hybrid DFT (HSE06) predicts that antiferrodistortive EuTiO3 has a calculated band gap Eg of 0.5 eV.